{"formula": "SnGaMg6", "sg": "P4/mmm", "xc": "PBEsol", "min. optical phonon freq. at Γ (imag. as negative) [1/cm]": 76.64, "e-ph resistivity at 300 K (I ∥ ab) [uOhm cm]": 8.685, "c-axis resistivity due to electron-phonon scattering at 300 K [uOhm cm]": 9.007, "λe-ph": 0.449, "electron mean free path λ (300 K) [nm]": 12.18}
{"formula": "AlIrOsTi", "sg": "F-43m", "xc": "PBEsol", "min. optical phonon freq. at Γ (imag. as negative) [1/cm]": 190.0}
{"formula": "Zn2MgSSe2", "sg": "Cmc2_1", "xc": "PBEsol", "min. optical phonon freq. at Γ (imag. as negative) [1/cm]": 55.38, "mean electronic dielectric constant ε∞": 5.963, "direction-averaged n(0)": 2.442}
{"formula": "AuTiZr2", "sg": "P4/mmm", "case": "+1.6% biaxial strain in the (100) plane", "xc": "PBEsol", "min. optical phonon freq. at Γ (imag. as negative) [1/cm]": 86.99}
{"formula": "Al5Sb3As2", "sg": "Cm", "case": "+2.25% biaxial strain in the (001) plane", "xc": "PBEsol", "min. optical phonon freq. at Γ (imag. as negative) [1/cm]": 59.12}
{"formula": "NiMoTi", "sg": "Fmmm", "xc": "EAM (force field)", "min. optical phonon freq. at Γ (imag. as negative) [1/cm]": 131.9}
{"formula": "ordered Ga0.75Al0.25P0.75Sb0.25", "sg": "R3m", "case": "on the lattice of Ga3AlP3As", "xc": "PBEsol", "min. optical phonon freq. at Γ (imag. as negative) [1/cm]": 37.79}
{"formula": "MgCd4STe4", "sg": "I-4m2", "xc": "PBEsol", "min. optical phonon freq. at Γ (imag. as negative) [1/cm]": 29.42}
{"formula": "RhIn2", "sg": "Fm-3m", "case": "on the lattice of AuIn2", "xc": "PET-OMAD-S (machine-learned potential)", "min. optical phonon freq. at Γ (imag. as negative) [1/cm]": 113.2}
{"formula": "ordered Cd0.25Zn0.75S", "sg": "P-4m2", "xc": "PBEsol", "min. optical phonon freq. at Γ (imag. as negative) [1/cm]": 55.33}
{"formula": "Fe3Ni2", "sg": "Immm", "xc": "MACE-MPA-0 (machine-learned potential)", "min. optical phonon freq. at Γ (imag. as negative) [1/cm]": 96.19}
{"formula": "TaRb2SI5", "sg": "I4mm", "case": "on the lattice of Rb2TaSBr5", "xc": "r2SCAN", "min. optical phonon freq. at Γ (imag. as negative) [1/cm]": -32.32}
{"formula": "NaAc2FeO6", "sg": "Fm-3m", "xc": "PBEsol", "remark": "not the ground state", "min. optical phonon freq. at Γ (imag. as negative) [1/cm]": -143.8}
{"formula": "wurtzite boron phosphide", "sg": "P6_3mc", "case": "+1.5% biaxial strain in the (11-20) plane", "xc": "WC", "min. optical phonon freq. at Γ (imag. as negative) [1/cm]": 208.2}
{"formula": "Ni2Fe", "sg": "Pnma", "xc": "MACE-MPA-0 (machine-learned potential)", "min. optical phonon freq. at Γ (imag. as negative) [1/cm]": 107.8}
{"formula": "ordered AlP0.25As0.75", "sg": "P-4m2", "case": "+2% biaxial strain in the (001) plane", "xc": "PBEsol", "min. optical phonon freq. at Γ (imag. as negative) [1/cm]": 83.24, "isotropic average of the lattice thermal conductivity tensor at 300 K [W/(m·K)]": 42.88, "κph(300 K) perpendicular to the c axis [W/(m·K)]": 47.43, "c-axis component of the lattice thermal conductivity tensor at 300 K [W/(m·K)]": 33.80, "average κL at 300 K (isotopically pure) [W/(m·K)]": 42.88}